Calculated properties

MgSnP2 (P3m1)
functional: revPBE
volume of the conventional unit cell: 106.7 Å³
number of atoms in the cell: 4